{"compound": "Mg2Hg3Zn2Se7", "space_group": "R3m, #160", "method": "r2SCAN", "unit cell volume (hexagonal axes, Z = 3) [Å³]": 1118}
{"compound": "Zr2Ta4Mo2SiGe3", "space_group": "C2, #5", "method": "PET-OMAD-S (machine-learned potential)", "unit cell volume (24 atoms) [Å³]": 399.1, "volume per atom [Å³]": 16.63}
{"compound": "HfSi4C3Ge2", "space_group": "R3m", "method": "rev-vdW-DF2", "cell volume (hexagonal axes, Z = 3) [Å³]": 437.8, "volume per atom [Å³]": 14.59}
{"compound": "MgLaSn", "space_group": "P4/nmm, #129", "method": "MACE-MPA-0 (machine-learned potential)", "unit cell volume [Å³]": 170.3, "number of atoms in the cell": 6}
{"compound": "Rh3SnB", "space_group": "Pm-3m, #221", "method": "PBE", "unit cell volume (Z = 1) [Å³]": 71.10}
{"compound": "La2PtPdP2", "space_group": "P-6m2", "method": "r2SCAN", "unit-cell volume [Å³]": 126.9, "number of formula units Z": 1}
{"compound": "MgCd2O3", "space_group": "Cm, #8", "method": "PBE+D3", "cell volume (Z = 4) [Å³]": 362.4}
{"compound": "BaSrTiSe4", "space_group": "P21/m, #11", "method": "HSE06", "cell volume V (14 atoms) [Å³]": 429.0}
{"compound": "Ca4InBr2Cl", "space_group": "Cmmm, #65", "method": "r²SCAN+rVV10", "unit cell volume (16 atoms) [Å³]": 463.4}
{"compound": "CaCu2In5", "space_group": "Immm, #71", "method": "r2SCAN", "cell volume V (Z = 2) [Å³]": 356.6, "volume per atom [Å³]": 22.29}
{"compound": "Mn2Al3Si3O11(OH)3", "space_group": "P21/m", "method": "BLYP", "unit-cell volume (50 atoms) [Å³]": 482.0}
{"compound": "TbCrSi", "space_group": "P4/nmm, #129", "method": "r2SCAN", "cell volume (Z = 2) [Å³]": 119.0}